First-principles data

According to DFT-PBEsol, PtSn3O8 (Immm) has an isotropically averaged linear thermal expansion coefficient (TEC) at 300 K of 3.106 ppm/K, a heat-capacity-weighted average of the mode Grüneisen parameters at 300 K of 0.730, a heat capacity at constant pressure (300 K) of 222.2 J/(mol K) and an entropy at 298.15 K of 220.2 J/(mol K). According to DFT-r2SCAN, Ge3TiO8 (Pmmm) has an isotropically averaged linear thermal expansion coefficient (TEC) at 300 K of 4.912 ppm/K, a heat-capacity-weighted average of the mode Grüneisen parameters at 300 K of 1.187, a heat capacity at constant pressure (300 K) of 208.3 J/(mol K) and an entropy at 298.15 K of 168.5 J/(mol K).